Simulation summary

With r²SCAN, we obtain for orthorhombic BaMg2O3 (Immm, orthorhombic) a volumetric mass density of 4.90 g cm⁻³ and a cohesion energy of 5.19 eV/atom. With r²SCAN, we obtain for hexagonal LaRhHg (P-62m, hexagonal) a volumetric mass density of 10.69 g cm⁻³, a ΔE vs. competing phases of 20 meV per atom, a cohesion energy of 3.95 eV/atom and a density of states at the Fermi level of 0.54 per eV per atom.